DFT results

Gd₃SbO₃ (C2/m), Ba incorporated on the Gd sublattice (site 2 of 3), 16.7% Ba substitution / r²SCAN (remark: not the ground state) / density of states within about 0.4 eV of the Fermi level: 0.065 states/eV per atom / spin polarisation near the Fermi level: -0.04 % / net spin moment of the cell: 34.98 μB / largest spin moment on one atom: 6.914 μB
AlCd (P-6m2), superlattice with 3/3 periodicity / HSE12s (remark: doubtful: differences from other cells or methods may come from unequal k-meshes, smearings or other settings) / density of states within about 0.4 eV of the Fermi level: 0.312 states/eV per atom
Ag₂In₄AsPTe₄ (C222) / BEEF-vdW / transverse speed of sound in a polycrystal: 1.648 km/s / elastic Debye temperature: 170.8 K
ZnNiPuO₆ (C2/c) / r2SCAN+U / volume: 11.2 Å³ per atom
Rh₃Pt₇ (C2/m) / HISS / calculated band gap: 0.00 eV
YNiP (P-6m2) / r²SCAN / mean Bader basin volume (Y): 14.4 Å³ / mean Bader basin volume (Ni): 15.3 Å³ / mean Bader basin volume (P): 20.8 Å³
BaSF (C2/m), T = 300 K / r²SCAN / frequency below which heat is carried in 100 nm grains (50%): 61 cm-1 / frequency below which heat is carried in 100 nm grains (90%): 197 cm-1
HfTi3O8 (P-1), interstitial H, in the growth that favours it most / r2SCAN with HSE06 band edges / formation energy with Fermi level at valence band top (charge +1): -1.78 eV / formation energy with Fermi level at valence band top (charge 0): 1.77 eV / formation energy with Fermi level at valence band top (charge -1): 5.66 eV
AgMg2InTe4 (I-42m), temperature: 300 / self-consistent phonons (a learned potential corrected by r2SCAN+rVV10, on DFT's structure as the potential relaxed it when warm) / lowest static frequency in the superlattice at 300 K by SCPH in a potential corrected to r2SCAN: 21 cm⁻¹ / static frequency of the softest mode that doubles the cell at 300 K by SCPH in a potential corrected to r2SCAN: 26 cm⁻¹ / static frequency of the lowest optical mode at Γ at 300 K by SCPH in a potential corrected to r2SCAN: 36 cm⁻¹ / static frequency of the lowest optical mode at Γ, if it's polar, at 300 K by SCPH in a potential corrected to r2SCAN: 36 cm⁻¹ / anharmonicity σ at 300 K by SCPH in a potential corrected to r2SCAN+rVV10: 0.271 / volume at 300 K by SCPH in a potential corrected to r2SCAN: 33.63 Å³ per atom
MgAu₈Al₂ (P-1) / r²SCAN / field gradient Vzz (Mg): 2.18 ×10²¹ V/m² / field gradient's asymmetry (Mg): 0.22 / quadrupole coupling size (Mg): 10.5 MHz / highest NQR line (Mg): 3.11 MHz / field gradient Vzz (Al): -0.83 ×10²¹ V/m² / field gradient's asymmetry (Al): 0.60
Ca₃Ti₃Cu₄ (Amm2) / r²SCAN / largest atomic moment: 0.07 μB / magnetisation: 0.00 T / size of the spin polarisation at Fermi level: 0.00 % / lead of parallel spins over the best other order: 6 meV per magnetic atom
diindium triselenide (In₂Se₃) (Imm2), Zr incorporated on the In sublattice / r2SCAN+rVV10 with HSE06 band edges / transition level above valence band (+1/0): 1.12 eV / transition level below conduction band (+1/0): 0.01 eV
K4NiPdS4 (C2/m), -2.4% biaxial strain in the (001) plane / HSE / lattice constant a: 9.820 Å / lattice constant b: 6.970 Å / lattice constant c: 7.062 Å / density: 3.257 g/cm³ / mean distance to the nearest neighbour: 2.632 Å / shortest distance from Pd to its first shell of neighbours: 2.366 Å
Ba₄Sb₂O₉ (P6₃/m) / r²SCAN / field gradient Vzz (Sb): 8.41 ×10²¹ V/m² / field gradient's asymmetry (Sb): 0.00 / quadrupole coupling size (Sb): 110 MHz / highest NQR line (Sb): 33.1 MHz
NaYSSe (R3m), +3% shear, axes [0001] and [1-100] / HSE06+BSE / binding energy of the lowest direct exciton: 0.536 eV / energy of the lowest bright exciton: 3.220 eV / onset of strong absorption (10 per μm): 3.092 eV / reflectance at 589 nm: 20.36 % / refractive index at 589 nm: 2.645
Mg₈YAg₄ (C2/m), Li incorporated on the Mg sublattice (12-fold site), substitution level 1/16 / SevenNet-0 (machine-learned potential) / substitution energy: 0.00 eV